Co4 Ga3 Mn1 (Pmmm) / MACE-MPA-0 (machine-learned potential) / E_form: -0.26 eV atom⁻¹